Simulation summary

the CaSb2Zn2 (10-11) surface (P-3m1) (terminated by Zn over Sb, from the bulk band edges) was studied in r2SCAN+rVV10, where its surface ionization energy equals 3.85 eV.
Within r2SCAN meta-GGA, the orthorhombic perovskite lanthanum indate (121) surface is found to have a surface ionization energy of 6.01 eV.
Within HSE06 hybrid DFT, the (010) face of LiZn(CO3)(OH) (Pmn21) (terminated by O over Zn, from the bulk band edges) is found to have a surface ionization energy of 8.10 eV.
Within r2SCAN meta-GGA, the CaO9Ti4 (001) surface (P4/n) is found to have a surface ionization energy of 6.47 eV.